Computed values

crystal	method	volume of the unit cell (hexagonal axes) [Å³]	number of atoms in the cell	volume per atom [Å³]
skippenite (Bi2Se2Te)	PET-OMat-S+D3(BJ) (machine-learned potential)	452.1	15	30.14